First-principles data

Formula & Space group & Functional & ΔH$_f$ [eV per atom] \\
\hline
V$_3$Te$_2$Se & Cmcm, No. 63 & r²SCAN+rVV10 & -0.75 \\
Al2W3O12 & Pbcn & SCAN & -2.60 \\
Ba$_2$GdAg$_5$Se$_6$ & C2/m, No. 12 & r²SCAN+rVV10 & -1.18 \\
K3GdCl6 & R-3 & r²SCAN+rVV10 & -2.46 \\